Simulation summary

| crystal | symmetry | case | method | result |
|---|---|---|---|---|
| Ti2TaSb | P4/mmm | - | DFT-r2SCAN | logarithmic derivative of the magnetic moment with respect to volume 7.23; bulk modulus 143 GPa |
| scandium aluminum nitride (ScAlN₂) | P3m1 | under biaxial strain of -2.4% in the (0001) plane, other dimensions fixed | RS-DDH | calculated direct gap E_g,dir 4.351 eV |
| Fe₂Se₃S | Pm | - | DFT-r2SCAN | position of the strongest Raman peak 208 cm^-1; area % of the strongest Raman peak 30; Raman scattering efficiency S of the strongest mode 17000 ×10⁻⁹ per cm per sr; Raman efficiency summed over all modes 57000 ×10⁻⁹ per cm per sr; ⟨ε_∞⟩ 17.78 |
| Cr-Mn-Co compound CrMnCo₂ | P4/mmm | - | DFT-r2SCAN | CIELAB lightness 83; CIE 1976 a* coordinate -3; b* value 0.00; C* value in CIELAB color space 3 |